| Crystal | Space group | Functional | Colour CIELAB (L*) | Colour CIELAB (a*) | Colour CIELAB (b*) | Colour CIELAB (C*) |
|---|---|---|---|---|---|---|
| Ba2Au3GaAl4 | P-4m2 | r2SCAN | 82 | -3 | 10 | 10 |
| Y2Pd4Pt2B | I4/mmm | r2SCAN | 78 | -1 | -1 | 2 |
| As1 Ba2 Pd6 Sn1 | R-3m, #166 | r2SCAN | 75 | 1 | 0.00 | 1 |
| Ag1 Ni2 Sr2 | Immm, #71 | r2SCAN | 76 | 2 | -1 | 2 |
| Cu5Zn | Amm2 | r2SCAN | 89 | 0.00 | 8 | 8 |
| Al1 Au1 Pd4 | Cmmm, #65 | r2SCAN | 81 | 1 | 5 | 5 |
| Pt1 Sc1 | Cmcm, #63 | r2SCAN | 80 | -2 | 14 | 14 |
| Pd1 Tm1 Zn1 | P-62m, #189 | r2SCAN | 79 | 8 | 7 | 10 |
| LaNi4Al8 | I4/mmm | r2SCAN | 77 | -2 | -1 | 2 |
| Al3 Mo1 Zr4 | P4/mmm, #123 | r2SCAN | 80 | -3 | 2 | 3 |
| Co1 Hf1 Zn3 | P21/m, #11 | r2SCAN | 80 | 1 | 0.00 | 1 |
| Ca1 Rh4 Sn6 | I-42m, #121 | r2SCAN | 77 | 0.00 | -1 | 1 |
| Ca1 Sn6 Sr1 | P4/mmm, #123 | r2SCAN | 93 | -1 | 3 | 3 |
| Co1 Ga1 V6 | Pm-3, #200 | r2SCAN | 85 | 0.00 | 3 | 3 |
| Bi2 In1 O6 | P321, #150 | r2SCAN | 48 | 11 | -4 | 12 |
| Au1 C1 Sc2 Y1 | P4/mmm, #123 | r2SCAN | 71 | 2 | -4 | 4 |
| Ca2 Rh3 Sb1 | R-3m, #166 | r2SCAN | 82 | 1 | 8 | 8 |
| Ca2Pd3GeSi4 | P-4m2 | r2SCAN | 78 | 1 | 7 | 7 |
| Au11 Sn1 Sr1 | C2/m, #12 | r2SCAN | 85 | 0.00 | 12 | 12 |
| La3Pt4Ga2 | C2/m | r2SCAN | 72 | 5 | 2 | 6 |
| Ni2CuGa | P4/mmm | r2SCAN | 81 | 2 | 4 | 4 |
| As2 Ba1 Cu2 | P4/nmm, #129 | r2SCAN | 61 | 3 | -13 | 13 |
| Au4 Hf1 Y1 | P4/mmm, #123 | r2SCAN | 76 | 0.00 | 3 | 3 |
| As2 Ca1 Hf1 | R-3m, #166 | r2SCAN | 73 | -5 | 19 | 20 |
| Ta1 Te4 Ti1 | P2/m, #10 | r2SCAN+rVV10 | 61 | 0.00 | -4 | 4 |
| Pt2CuB2 | I4/mmm | r2SCAN | 78 | -3 | 0.00 | 3 |
| Ag4 Sn4 Y3 | Immm, #71 | r2SCAN | 75 | 1 | -2 | 2 |
| Hf4 Mg1 Te8 | R-3m, #166 | r2SCAN+rVV10 | 64 | 9 | 14 | 17 |
| Nb4Pd4Pt3 | C2/m | r2SCAN | 79 | 1 | 0.00 | 1 |
| CaSc2Ru | P4/mmm | r2SCAN | 73 | 2 | 5 | 6 |
| Ca2 Ge3 Ir4 Sc1 | P-4m2, #115 | r2SCAN | 74 | 2 | 0.00 | 2 |
| Mo1 Ni3 Zn2 | P4/mmm, #123 | r2SCAN | 81 | 1 | 7 | 7 |